Task: estimate the DFT (r2SCAN) result for TiIr2Be (Fm-3m).
Answer: density of electronic states at εF 0.018 per eV per atom

Task: estimate the r2SCAN+U result for triclinic CrTi3Sb2(PO4)6 (P1, #1).
Answer: average Cr Bader charge 1.99 e, average Ti Bader charge 2.40 e, average Sb Bader charge 1.50 e, average P Bader charge 3.90 e and average O Bader charge -1.48 e